First-principles data

Pd₄Au₃Al in I4/mmm, tetragonal by HISS+SOC → volume 15.6 Å³/atom
MnAlSn in Pnma, orthorhombic, (001)-plane biaxial strain: +0.8% by DFT-HSE06 → longest distance from Mn to its first shell of neighbours 3.285 Å, strain normal to the (001) plane -0.868 %